Computed values

Q: What does r2SCAN+rVV10 give for TiWTe<sub>4</sub> (space group No. 11)?
A: The mass density is 7.53 g/cm^3, the cohesion energy is 4.30 eV per atom and the density of states at the Fermi energy is 0.303 per eV per atom.

Task: estimate the r2SCAN result for TiOsP (space group No. 189).
Answer: first-neighbor distance r(Os–P) 2.37 Å and first-neighbor distance r(Ti–P) 2.60 Å

Q: What does PBEsol give for GeSiO4 (space group Cc)?
A: The configurational energy relative to the ordered Cm structure containing 75% unlike pairs is -3.680 meV atom⁻¹.

Q: What does r2SCAN give for Y3Mg2TiS8 (space group R-3m)?
A: The first moment of the normalized yttrium partial phonon density of states is 148 cm⁻¹, the first moment of the normalized magnesium partial phonon density of states is 237 cm⁻¹, the first moment of the normalized titanium partial phonon density of states is 187 cm⁻¹ and the first moment of the normalized sulfur partial phonon density of states is 233 cm⁻¹.

Q: What does r2SCAN give for MgZrZnGa (space group No. 47) (remark: metallic, and in good metals electrons carry most of the heat)?
A: The bulk/shear modulus ratio is 1.45, the longitudinal sound velocity is 5.48 km/s, the shear sound velocity is 3.29 km/s, the mean sound velocity v<sub>m</sub> is 3.64 km/s, the θ<sub>D</sub> is 415 K and the minimal lattice thermal conductivity (k<sub>min</sub>) is 0.99 W/(m·K).

Task: estimate the r2SCAN result for Mn<sub>2</sub>ZnN (space group No. 63).
Answer: C<sub>44</sub> 84.3 GPa, C<sub>55</sub> 83.6 GPa and C<sub>66</sub> 91.3 GPa

Q: What does HSE06 give for Mo2C (space group I4/mcm)?
A: The formation energy from the elements is 0.20 eV per atom.
In the lab, Mo2C (phase not stated) shows a formation enthalpy of -10.9 kcal/mol (298 K).

Task: estimate the HSE06 result for TaRhNi<sub>4</sub> (space group No. 216) (+2% isotropic strain within the (111) plane).
Answer: electronic DOS in a window of about ±0.2 eV centered on the Fermi energy 0.633 states/eV per atom, E<sub>strain</sub> 12.33 meV atom⁻¹ and ⟨σ<sub>∥</sub>⟩ (tension positive) 7.886 GPa